Within r²SCAN, Ti6Zn2CN (Fm-3m) is found to have a mean Bader effective charge Q_B of Ti of 1.27 e, a mean Bader effective charge Q_B of Zn of -1.57 e, a mean Bader effective charge Q_B of C of -2.40 e and a mean Bader effective charge Q_B of N of -2.10 e. tetragonal La2RhPt4Ga3 (P-4m2, no. 115) was studied in r²SCAN, where its mean Bader effective charge Q_B of La equals 1.65 e, its mean Bader effective charge Q_B of Rh equals -0.34 e, its mean Bader effective charge Q_B of Pt equals -1.08 e and its mean Bader effective charge Q_B of Ga equals 0.46 e. Within r2SCAN+rVV10, Rb2AgICl4 (C2/c) is found to have a mean Bader effective charge Q_B of Rb of 0.87 e, a mean Bader effective charge Q_B of Ag of 0.55 e, a mean Bader effective charge Q_B of I of 0.35 e and a mean Bader effective charge Q_B of Cl of -0.66 e. Within r²SCAN, trigonal CaLaNi2P2 (P-3m1, no. 164) is found to have a mean Bader effective charge Q_B of Ca of 1.42 e, a mean Bader effective charge Q_B of La of 1.56 e, a mean Bader effective charge Q_B of Ni of -0.29 e and a mean Bader effective charge Q_B of P of -1.20 e. cubic MoCrMn4 (F-43m, no. 216) was studied in r²SCAN, where its mean Bader effective charge Q_B of Mo equals -0.03 e, its mean Bader effective charge Q_B of Cr equals 0.54 e and its mean Bader effective charge Q_B of Mn equals -0.13 e. Within r²SCAN, monoclinic La3Pt2P4 (C2/m, no. 12) is found to have a mean Bader effective charge Q_B of La of 1.60 e, a mean Bader effective charge Q_B of Pt of -1.01 e and a mean Bader effective charge Q_B of P of -0.70 e. Within r²SCAN, monoclinic BaNd2Mo4O16 (C2/c, no. 15) is found to have a mean Bader effective charge Q_B of Ba of 1.73 e, a mean Bader effective charge Q_B of Nd of 2.32 e, a mean Bader effective charge Q_B of Mo of 2.74 e and a mean Bader effective charge Q_B of O of -1.08 e. Within r2SCAN+rVV10, BaGdAgPo3 (Cmcm) is found to have a mean Bader effective charge Q_B of Ba of 1.38 e, a mean Bader effective charge Q_B of Gd of 1.69 e, a mean Bader effective charge Q_B of Ag of -0.08 e and a mean Bader effective charge Q_B of Po of -1.00 e.